r²SCAN predicts that the (001) surface of La5Co2 (C2/c) (La termination above La and La) has a work function of 2.64 eV.
r2SCAN+rVV10 and PBEsol+U gives Li2UBr6 (P-31c) an electronic permittivity of 3.71, an ionic permittivity of 3.63, a refractive index of 1.93, a birefringence of 0.119, a reflectance below the gap of 0.100 and an electronic polarisability of 29.0 Å³ per formula unit.